Calculated properties

Within r2SCAN+U, Mn<sub>3</sub>FeO<sub>8</sub> in P6<sub>3</sub>mc is found to have an energy above hull of 95 meV/atom and a density of 4.69 g/cm³.
Within r2SCAN+U, La<sub>2</sub>FeGeO<sub>6</sub> in P-1 is found to have an electrons per atom (filled shells, Ge 4s) of 0.6, a band centre from the valence band top (filled shells, Ge 4s) of -9.09 eV, an electrons per atom (filled shells, Ge 4p) of 0.9, a band centre from the valence band top (filled shells, Ge 4p) of -6.21 eV, an electrons per atom (filled shells, O 2p) of 4.9 and a band centre from the valence band top (filled shells, O 2p) of -3.91 eV.
Fm-3m PbTe(110) on Pm-3m Rb3AuO(110), fit 2 was studied in r2SCAN+rVV10, where its work of separation equals 0.684 J/m², its shortest distance across equals 2.09 Å and its interface dipole equals 2.86 eV.
Pd was studied in hybrid DFT (HSE06), where its lattice constant a equals 3.911 Å. In experiments on it, a = 3.89 Å (synthetic).
Within HSE06+SOC, free holes in Ge<sub>2</sub>Sb<sub>2</sub>Se<sub>5</sub> in P-3m1 is found to have a Seebeck coefficient at 300 K (doping 1e+18 per cm³) of 295 μV/K, a Seebeck coefficient at 300 K (doping 1e+19 per cm³) of 139 μV/K, a Seebeck coefficient at 300 K (doping 1e+20 per cm³) of 102 μV/K and a Seebeck coefficient at 300 K (doping 1e+21 per cm³) of 45 μV/K.
Mg<sub>3</sub>Sn<sub>2</sub>S<sub>3</sub>Te<sub>2</sub> in R3m was studied in AM05, where its calculated smallest direct gap equals 1.158 eV.
Within HSE06+SOC, conduction electrons in orthorhombic MgGeN<sub>2</sub> is found to have a highest power factor over relaxation time (300 K) of 2.1 ×10¹⁰ W/(m K² s), a highest power factor over relaxation time (600 K) of 5.8 ×10¹⁰ W/(m K² s) and a highest power factor over relaxation time (900 K) of 10 ×10¹⁰ W/(m K² s).
Ti<sub>2</sub>Te<sub>3</sub> in R-3 was studied in r2SCAN+rVV10, where its net spin moment (with spin-orbit coupling) equals 0.86 μB per formula unit.
Within PET-OMat-S (machine-learned potential), VCo<sub>5</sub>Ga<sub>6</sub> in Immm (remark: without LO-TO splitting) is found to have a top optical phonon of 288 cm-1.
NaO3 in P21 was studied in mBEEF, where its density of states within about 0.2 eV of the Fermi level equals 1.164 states/eV per atom.
Within HSEsol, the Ca<sub>2</sub>LaIr (1 0 0) surface in Pnma (3.8 Å film) is found to have a calculated band gap of 0.00 eV.
Rh<sub>2</sub>MnIn in P4/mmm (spins up-up-down) was studied in PBEsol+SOC, where its largest spin moment on one atom equals 3.589 μB, its largest orbital moment on one atom, in size equals 0.023 μB and its energy relative to the parallel start equals 30.68 meV per Mn atom.
Tb<sub>2</sub>Mn<sub>3</sub>Si<sub>5</sub> in P4/mnc was studied in DFT (r2SCAN), where its net moment without 4f moments equals 1.77 μB per formula unit, its magnetisation without 4f moments equals 0.13 T and its spin polarisation at Fermi level percent without 4f moments equals 11.
Within r2SCAN+rVV10, orthorhombic In<sub>4</sub>Te<sub>3</sub>(010)/c-BN(110) is found to have a work of separation of 0.20 J/m², a shortest distance across of 2.96 Å and an interface dipole of 0.08 eV.
B<sub>5</sub>PAs<sub>3</sub>Sb in R3m was studied in DFT (r2SCAN), where its volume equals 14.1 Å³/atom.
Within DFT (r2SCAN), Cl on the O site in Si<sub>33.33</sub>O<sub>66.67</sub> glass (mean over sites, Fermi level at the valence band's top, against Cl2 molecules and O2 molecules) (remark: the same calculation in HSE06 failed its lab check; a learned potential made the glass) is found to have a formation energy (charge +1) of 1.30 eV, a formation energy (charge 0) of 5.34 eV and a formation energy (charge -1) of 9.24 eV.